First-principles data

Task: estimate the r²SCAN+rVV10 result for Ba6Sb3O2 (I4/mmm).
Answer: cell volume V 777.5 Å³ and number of atoms in the cell 22

Q: What does DFT (r2SCAN) give for Zn3PbTe4 (Pm-3m)?
A: The cell volume V (8 atoms) is 212.6 Å³.

Q: What does DFT-PBEsol give for CoNi (P-6m2)?
A: The cell volume V (Z = 1) is 20.78 Å³.

Q: What does PET-OMAD-S (machine-learned potential) give for CdAlGaS4 (I-4)?
A: The cell volume V (14 atoms) is 309.5 Å³.

Q: What does PET-OMAD-S (machine-learned potential) give for ordered Mo0.5W0.5O2 (Pc)?
A: The cell volume V is 131.7 Å³, the number of atoms in the cell is 12 and the volume per atom is 10.98 Å³.

Q: What does DFT (r2SCAN) give for Ca3Zn3Al8 (Immm)?
A: The cell volume V is 548.0 Å³, the number of atoms in the cell is 28 and the volume per atom is 19.57 Å³.

Q: What does PET-OMAD-S (machine-learned potential) give for HfPdZn4 (P4/mmm)?
A: The cell volume V is 89.42 Å³ and the number of atoms in the cell is 6.

Q: What does DFT-PBEsol give for RuCoSi2 (P21)?
A: The cell volume V is 94.78 Å³ and the number of formula units Z is 2.

Q: What does DFT-PBEsol give for Ca2Rh3Sb (R-3m)?
A: The cell volume V (hexagonal axes, 18 atoms) is 335.3 Å³ and the volume per atom is 18.63 Å³.

Task: estimate the DFT (r2SCAN) result for AgAuF4 (P4/mcc).
Answer: cell volume V 181.2 Å³ and number of formula units Z 2

Q: What does DFT-PBEsol give for ZrRuRh2B (P4/mmm)?
A: The cell volume V is 68.11 Å³ and the number of formula units Z is 1.

Q: What does DFT-PBEsol give for LiCa4B3N6 (Im-3m)?
A: The cell volume V (Z = 2) is 349.7 Å³.